First-principles data

| Formula | Symmetry | Method | Result |
|---|---|---|---|
| BiS₂ | C2/m, no. 12 | r²SCAN+rVV10 and r²SCAN | Fröhlich α (electrons) 0.996; Eb (electron polaron) 25 meV; m*_pol (electron) 0.54 m₀; hole polaron coupling constant (Froehlich alpha) 0.931; stabilisation energy of the hole polaron 23 meV; hole polaron effective mass 0.41 m₀ |
| Zn₅Te₄Se | P3m1, no. 156 | r²SCAN+rVV10 and r²SCAN | Fröhlich α (electrons) 0.339; Eb (electron polaron) 9.0 meV; m*_pol (electron) 0.19 m₀; hole polaron coupling constant (Froehlich alpha) 0.771; stabilisation energy of the hole polaron 21 meV |
| Y₂SrSe₄ | Pnma, no. 62 | r²SCAN+rVV10 and r²SCAN | Fröhlich α (electrons) 1.72; Eb (electron polaron) 45 meV; m*_pol (electron) 0.73 m₀; hole polaron coupling constant (Froehlich alpha) 2.16; stabilisation energy of the hole polaron 59 meV; effective LO phonon energy ħω_LO 26 meV |
| austinite CaZnAsO₅H | - | r2SCAN | Fröhlich α (electrons) 2.28; Eb (electron polaron) 130 meV; m*_pol (electron) 0.66 m₀; hole polaron coupling constant (Froehlich alpha) 7.07; effective LO phonon energy ħω_LO 55 meV |
| PtGaTaO6 | P42nm | r2SCAN | Fröhlich α (electrons) 1.23; Eb (electron polaron) 87 meV; m*_pol (electron) 0.76 m₀; hole polaron coupling constant (Froehlich alpha) 3.38; stabilisation energy of the hole polaron 248 meV |
| löllingite (FeAs₂) | - | r2SCAN | Fröhlich α (electrons) 0.372; Eb (electron polaron) 15 meV; m*_pol (electron) 1.4 m₀; effective LO phonon energy ħω_LO 41 meV |
| Al₂Sr₂GeO₇ | P2₁, no. 4 | r2SCAN | Fröhlich α (electrons) 2.39; Eb (electron polaron) 139 meV; m*_pol (electron) 0.72 m₀; hole polaron coupling constant (Froehlich alpha) 9.18; effective LO phonon energy ħω_LO 57 meV |
| SrGe₂O₅ | C2/c, no. 15 | r2SCAN | Fröhlich α (electrons) 1.74; Eb (electron polaron) 116 meV; m*_pol (electron) 0.49 m₀; hole polaron coupling constant (Froehlich alpha) 5.29; stabilisation energy of the hole polaron 376 meV; effective LO phonon energy ħω_LO 65 meV |
| RbCaF3 | Pm-3m | r2SCAN | Fröhlich α (electrons) 6.25; hole polaron coupling constant (Froehlich alpha) 20.2; effective LO phonon energy ħω_LO 32 meV |
| Hf2Pd2GaSb | I-42d | r2SCAN | Fröhlich α (electrons) 0.186; Eb (electron polaron) 4.6 meV; m*_pol (electron) 0.58 m₀; hole polaron coupling constant (Froehlich alpha) 0.221; stabilisation energy of the hole polaron 5.4 meV |
| AlBiO₃ | Pcca, no. 54 | r2SCAN | Fröhlich α (electrons) 2.14; Eb (electron polaron) 102 meV; m*_pol (electron) 0.59 m₀; hole polaron coupling constant (Froehlich alpha) 3.79; stabilisation energy of the hole polaron 186 meV; hole polaron effective mass 2.9 m₀ |
| CuCaSeF | P4/nmm, no. 129 | r2SCAN | Fröhlich α (electrons) 1.18; Eb (electron polaron) 43 meV; m*_pol (electron) 0.37 m₀; effective LO phonon energy ħω_LO 35 meV |